trigonal Ta2CSeS (P3m1, No. 156) by r2SCAN+rVV10 -> elastic constant (C11) 284 GPa, elastic constant (C12) 59.1 GPa, elastic constant (C13) 18.4 GPa, elastic constant (C33) 73.8 GPa, elastic constant (C44) 18.4 GPa
monoclinic Mg2Cr2O7 (C2/m, No. 12) by r2SCAN+U -> elastic constant (C11) 228 GPa, elastic constant (C12) 87.4 GPa, elastic constant (C13) 99.9 GPa, elastic constant (C22) 165 GPa, elastic constant (C23) 95.8 GPa, elastic constant (C33) 193 GPa
orthorhombic La3YCu2 (Pmc21, No. 26) by r2SCAN -> elastic constant (C11) 64.9 GPa, elastic constant (C12) 29.7 GPa, elastic constant (C13) 29.5 GPa, elastic constant (C22) 63.5 GPa, elastic constant (C23) 39.4 GPa, elastic constant (C33) 62.6 GPa
trigonal rubidium hexafluoroplatinate(IV) (P-3m1, No. 164) by r2SCAN -> elastic constant (C11) 56.0 GPa, elastic constant (C12) 21.1 GPa, elastic constant (C13) 18.6 GPa, elastic constant (C33) 40.8 GPa, elastic constant (C44) 13.9 GPa, elastic constant (C14) -3.0 GPa